First-principles data

- ScZr2Ni in Cmcm: r²SCAN imaginary part of the interband dielectric function at 0.5 eV 72, imaginary part of the interband dielectric function at 0.75 eV 61, imaginary part of the interband dielectric function at 1 eV 38, imaginary part of the interband dielectric function at 1.25 eV 37, imaginary part of the interband dielectric function at 1.5 eV 35, imaginary part of the interband dielectric function at 2 eV 24
- Ta2O5(111) grown on Fe(110): r2SCAN+rVV10 (remark: an idealized interface; this method failed its lab check) static (relaxed-ion) inverse interfacial capacitance -0.9 m²/F, extra SiO₂-equivalent thickness with electronic and lattice screening -0.3 Å
- tetragonal Pd6CuSn in P4/mmm: r²SCAN calculated bandgap energy 0.0 eV
- (111)-oriented orthorhombic Hf5Co surface in Cmcm, non-spin-polarized: r²SCAN (remark: perhaps lowered by a distortion) surface energy σ 2.0 J m⁻²
- orthorhombic ScPd4Pt in Cmmm: r²SCAN real part of the dielectric constant at a wavelength of 633 nm -1.1, ε″(633 nm) 20
- rhombohedral MoTeO6 in R-3, Te vacancy defect (VTe), Δμ from equilibrium with the host's decomposition products: r2SCAN with HSE06 band edges (remark: further charges may be stable) defect formation energy ΔH_D,q (q = +2, E_F = E_V) 4.16 eV, defect formation energy ΔH_D,q (q = +1, E_F = E_V) 5.29 eV, defect formation energy ΔH_D,q (q = 0, E_F = E_V) 5.09 eV, defect formation energy ΔH_D,q (q = -1, E_F = E_V) 6.62 eV, defect formation energy ΔH_D,q (q = -2, E_F = E_V) 7.82 eV, defect formation energy ΔH_D,q (q = -3, E_F = E_V) 10.73 eV
- orthorhombic MnCo4Ga3 in Pmmm: PBEsol Drude plasma energy ħω_p in the majority-spin channel 2.5 eV, majority-spin DOS at E_F 0.33 per eV per atom, electron-phonon coupling strength in the majority-spin channel 0.23, majority-spin transport electron-phonon coupling constant 0.23, spin-resolved plasma frequency (minority channel) 1.6 eV, minority-spin density of states at the Fermi level 0.15 per eV per atom
- (103)-oriented tetragonal Fe2Al3 surface in I4/mmm, a half-occupied layer of Al termination above Fe: r²SCAN surface energy σ 2.1 J m⁻²